At the DFT-HSE06 level, N on Te's site in CaLaAgTe3 (P21/m) (site 2e at 0.58 0.25 0.34) shows a transition level above valence band (+1/-1) of 0.24 eV and a transition level below conduction band (+1/-1) of 1.01 eV. At the PET-OMAD-S (machine-learned potential) level, Mg7Se5Te2 (R3m) shows an elastic constant C44 of 10.56 GPa, a Poisson's ratio (Hill average) of 0.371, a longitudinal speed of sound in a polycrystal of 4.082 km/s, a transverse speed of sound in a polycrystal of 1.848 km/s and an elastic Debye temperature of 204.1 K. According to DFT-r2SCAN, Hf4CoNi (I422) has a nearest neighbours (Hf–Co) of 2.70 Å and a nearest neighbours (Hf–Ni) of 2.70 Å. According to r²SCAN with HSE06 band edges, NiTa on amorphous HfSiO4 (remark: a learned potential made the glass; doubtful) has a hole barrier of 4.492 eV. According to DFT-r2SCAN, YRe4B4 (P42/nmc) has a mean interband ε2 from 800 to 2500 nm of 52. According to MACE-MPA-0 (machine-learned potential), MgBe2HgTe4 (P-42m) has a bulk modulus of 49 GPa. According to DFT-r2SCAN, GaZn<sub>3</sub>Mg<sub>4</sub> (R-3m) has a volume of 17.7 Å³/atom. At the DFT-HSE06 level, Ga<sub>2</sub>Na<sub>2</sub>GeSe<sub>6</sub> (Fdd2) shows an electronic permittivity of 5.05, a refractive index of 2.25, a birefringence of 0.124, a reflectance below the gap of 0.147 and an electronic polarisability of 40.2 Å³ per formula unit. At the DFT-r2SCAN level, Al<sub>4</sub>CdAs<sub>4</sub>S (R3m) shows a density of 3.94 g/cm³, an energy above competing phases of -11 meV/atom and a cohesive energy of 3.66 eV/atom. At the r²SCAN+rVV10 level, Au(111) grown on ZnSe(111)A, lattice match 3 (remark: this method failed a lab check: work of separation) shows a work of separation of 1.31 J/m². According to DFT-r2SCAN, Ti2Pd2SiGe (Pmn21) has a calculated band gap of 0.00 eV. According to DFT-r2SCAN, IrMnTiZr (F-43m) has an interband ε2 (3 eV) of 22 and an interband ε2 (5 eV) of 16. At the r²SCAN+U+rVV10 level, Fe<sub>2</sub>CuI<sub>6</sub>Br<sub>2</sub> (P-1) shows a field gradient Vzz (Br) of 21.7 ×10²¹ V/m², a field gradient's asymmetry (Br) of 0.02, a quadrupole coupling size (Br) of 162 MHz and a highest NQR line (Br) of 80.9 MHz. According to r²SCAN+U, Pu<sub>3</sub>AlCs<sub>2</sub>O<sub>12</sub> (C2/m) has a largest spin moment within a sphere of 1.95 μB. At the a dielectric-dependent hybrid with spin–orbit coupling level, BiAlO3/NaSbO3 on CaTiO3(001) shows a hole barrier from the first layer into the second of 1.82 eV, a calculated first layer's gap of 2.74 eV and a calculated second layer's gap of 3.93 eV. According to DFT-r2SCAN, AlZrIr<sub>2</sub> (P4/mmm) has a quadrupole coupling size (Al) of 1.57 MHz and a highest NQR line (Al) of 0.470 MHz.